Calculated properties

r2SCAN+rVV10 predicts that SrAg2SiSe3S in P1, #1 has a pressure coefficient of the band gap dE_g/dP of -29.8 meV/GPa, a calculated ∂Eg/∂(ln V) of 1.33 eV, a calculated direct band gap deformation potential ∂Eg,dir/∂ln V of 1.96 eV and a bulk modulus B of 44.7 GPa.
r2SCAN+rVV10 predicts that C18H32Cl2N2O4 in P-1, #2 has a pressure coefficient of the band gap dE_g/dP of -30.8 meV/GPa, a calculated ∂Eg/∂(ln V) of 0.40 eV, a calculated direct band gap deformation potential ∂Eg,dir/∂ln V of 0.40 eV and a bulk modulus B of 12.9 GPa.
r2SCAN+rVV10 predicts that C12H6F2N2O4Zn in Fdd2, #43 has a pressure coefficient of the band gap dE_g/dP of -97.4 meV/GPa, a calculated ∂Eg/∂(ln V) of 1.62 eV, a calculated direct band gap deformation potential ∂Eg,dir/∂ln V of 1.66 eV and a bulk modulus B of 16.6 GPa.
r2SCAN+rVV10 gives Pd(BF4)F in C2/c a pressure coefficient of the band gap dE_g/dP of -9.9 meV/GPa, a calculated ∂Eg/∂(ln V) of 0.20 eV, a calculated direct band gap deformation potential ∂Eg,dir/∂ln V of 0.16 eV and a bulk modulus B of 19.8 GPa.
r²SCAN predicts that CuAlTeSe in Cc, #9 has a pressure coefficient of the band gap dE_g/dP of 82.7 meV/GPa, a calculated ∂Eg/∂(ln V) of -5.20 eV, a calculated direct band gap deformation potential ∂Eg,dir/∂ln V of -5.20 eV and a bulk modulus B of 62.9 GPa.
r²SCAN predicts that SrAg6F8 in R-3 has a pressure coefficient of the band gap dE_g/dP of 1.0 meV/GPa, a calculated ∂Eg/∂(ln V) of -0.06 eV, a calculated direct band gap deformation potential ∂Eg,dir/∂ln V of -0.62 eV and a bulk modulus B of 60.6 GPa.
r2SCAN+rVV10 predicts that C26H32Cd2N6O12 in P-1, #2 has a pressure coefficient of the band gap dE_g/dP of -87.4 meV/GPa, a calculated ∂Eg/∂(ln V) of 1.38 eV, a calculated direct band gap deformation potential ∂Eg,dir/∂ln V of 1.45 eV and a bulk modulus B of 15.8 GPa.
r²SCAN gives Ru2ZrGe in Fm-3m, #225 a pressure coefficient of the band gap dE_g/dP of 3.8 meV/GPa, a calculated ∂Eg/∂(ln V) of -0.85 eV, a calculated direct band gap deformation potential ∂Eg,dir/∂ln V of -1.02 eV and a bulk modulus B of 223 GPa.
r2SCAN+rVV10 gives Ba2LaMnTe5 in Cmc21 a pressure coefficient of the band gap dE_g/dP of -19.6 meV/GPa, a calculated ∂Eg/∂(ln V) of 0.63 eV, a calculated direct band gap deformation potential ∂Eg,dir/∂ln V of 0.63 eV, a d ln M/d ln V of 0.15 and a bulk modulus B of 32.0 GPa.
r²SCAN gives CuInAl4S8 in R3m a pressure coefficient of the band gap dE_g/dP of 10.2 meV/GPa, a calculated ∂Eg/∂(ln V) of -0.94 eV, a calculated direct band gap deformation potential ∂Eg,dir/∂ln V of -0.90 eV and a bulk modulus B of 91.8 GPa.
r2SCAN+rVV10 gives CuAu-ordered Ga2SbAs a pressure coefficient of the band gap dE_g/dP of 71.5 meV/GPa, a calculated ∂Eg/∂(ln V) of -4.57 eV, a calculated direct band gap deformation potential ∂Eg,dir/∂ln V of -4.57 eV and a bulk modulus B of 63.8 GPa.
r²SCAN gives Sr4PbPt4O11 in P-1 a pressure coefficient of the band gap dE_g/dP of -11.2 meV/GPa, a calculated ∂Eg/∂(ln V) of 1.05 eV, a calculated direct band gap deformation potential ∂Eg,dir/∂ln V of 1.15 eV and a bulk modulus B of 94.5 GPa.
r²SCAN gives samarium disilicate in P21/c, #14 (remark: 4f levels left out) a pressure coefficient of the band gap dE_g/dP of 19.9 meV/GPa, a calculated ∂Eg/∂(ln V) of -2.22 eV, a calculated direct band gap deformation potential ∂Eg,dir/∂ln V of -2.22 eV and a bulk modulus B of 111 GPa.
r²SCAN gives Ba3P6O6N8 in P-3, #147 a pressure coefficient of the band gap dE_g/dP of 27.0 meV/GPa, a calculated ∂Eg/∂(ln V) of -2.50 eV, a calculated direct band gap deformation potential ∂Eg,dir/∂ln V of -4.02 eV and a bulk modulus B of 92.5 GPa.
r²SCAN predicts that AgPtPS2 in Cmc21 has a pressure coefficient of the band gap dE_g/dP of 7.6 meV/GPa, a calculated ∂Eg/∂(ln V) of -0.83 eV, a calculated direct band gap deformation potential ∂Eg,dir/∂ln V of -1.40 eV and a bulk modulus B of 109 GPa.
r2SCAN+rVV10 predicts that hexagonal barium bromide in P-62m, #189 has a pressure coefficient of the band gap dE_g/dP of -45.1 meV/GPa, a calculated ∂Eg/∂(ln V) of 1.50 eV, a calculated direct band gap deformation potential ∂Eg,dir/∂ln V of 1.50 eV and a bulk modulus B of 33.2 GPa. In experiments on BaBr2 (Pnma), the bulk modulus is 38.6 GPa.